DFT results

SbTe in Fm-3m | r2SCAN+rVV10 | heat of formation: 0.03 eV/atom
ScCoSr₃O₆ in R3̄c, #167, at 300 K | r2SCAN+U | a-axis phonon thermal conductivity κph: 6.7 W m-1 K-1 | b-axis lattice thermal conductivity: 6.7 W m-1 K-1 | c-axis lattice thermal conductivity: 14 W m-1 K-1
Sn₃TeSeS₂ in P1̄, #2 | DFT-PBEsol | density of states within about 0.4 eV of the Fermi energy: 0.360 states/eV per atom | ΔH_mix relative to Sn₃Te₂S₂ (C2/m) and Sn₃Se₂S₂ (C2/m): 7.027 meV/atom
Rh₃CaC in Pm3̄m, #221 | DFT-r2SCAN | NN Rh–C separation: 2.07 Å | NN Ca–Rh separation: 2.92 Å
PdBa₂As₂ in C2/m, #12 | r2SCAN+rVV10 | real part of the dielectric constant at a wavelength of 633 nm: 5.9 | imaginary dielectric function ε2(633 nm): 9.8
SnRh₂LaGe in P4/nmm, #129 | DFT-r2SCAN | Ge 4p partial density of states at the Fermi level per eV per Ge atom: 0.36
chromium vanadate-III, (001) facet, terminated by a half layer of Cr, with O beneath, from the bulk band edges | DFT-HSE06 | CBM depth below vacuum: 3.68 eV
ZnCaBaP₂ in Cmc2₁, #36, Ba vacancy (V_Ba) | r2SCAN+rVV10 with HSE06 band edges (remark: further charges may be stable) | (2+/1-) charge transition level above the VBM: 0.11 eV | (2+/1-) charge transition level below the CBM: 1.08 eV | (1-/2-) charge transition level above the VBM: 0.11 eV | (1-/2-) charge transition level below the CBM: 1.08 eV
Ho2ZnS4 in Pnma, at 600 K | DFT-r2SCAN | phononic part of the thermal conductivity: 2.0 W m-1 K-1 | κL (isotopically pure): 2.0 W m-1 K-1 | lattice thermal conductivity at a grain size of 100 nm: 1.3 W m-1 K-1 | lattice thermal diffusivity: 1.2 mm²/s | volumetric heat capacity at constant volume: 1.72 MJ/(m³ K) | heat-capacity-weighted anharmonic linewidth (% of frequency): 4.6
C₆H₆Cl₂HgN₂O in P1̄, #2 | r2SCAN+rVV10 | Hg 5d orbital occupancy per atom: 9.9 | VBM-referenced center of mass of the occupied Hg 5d partial DOS: -5.08 eV | C 2p orbital occupancy per atom: 2.8 | VBM-referenced center of mass of the occupied C 2p partial DOS: -4.83 eV | O 2p orbital occupancy per atom: 4.5 | VBM-referenced center of mass of the occupied O 2p partial DOS: -4.71 eV
Zn₄CdTe₄S in Imm2, #44, vanadium at the Zn position, site 4d at 0 0.41 0.05 | r2SCAN+rVV10 with HSE06 band edges (remark: further charges may be stable) | (1+/0) charge transition level above the VBM: 0.86 eV | (1+/0) charge transition level below the CBM: 1.15 eV
Cu₂CaP₂ in I4/mmm, #139, n-type carriers | r2SCAN + SOC (remark: The undoped crystal's own electrons and holes change the coefficient by 10 μV/K or more up to 10²¹ per cm³ at 300 K, up to 10²¹ at 600 K and up to 10²¹ at 900 K, and the second set's often at heavier doping and lower temperature too. Those values hang on the overlap, and on giving electrons and holes the same relaxation time. r2SCAN can close a real gap) | thermopower S with 1e+18 carriers/cm³ at 600 K: -19 uV/K | thermopower S with 1e+19 carriers/cm³ at 600 K: -19 uV/K | thermopower S with 1e+20 carriers/cm³ at 600 K: -20 uV/K | thermopower S with 1e+21 carriers/cm³ at 600 K: -31 uV/K